Calculated properties

compound & theory & remark & result \\
\hline
Imm2 Cu2GeTe3(101) on P-6m2 InSe(0001) & r²SCAN+rVV10 & this method failed a lab check: work of separation & ideal work of separation 0.254 J/m² \\
Ag (001)/fluorite-structured CaF2 (110) stack & r²SCAN+rVV10 & this method failed a lab check: a work of adhesion's change between two substrates & ideal work of separation 0.49 J/m²; min(W_sep, 2γ_metal) 0.49 J/m²; Young contact angle θ_Y 129 deg \\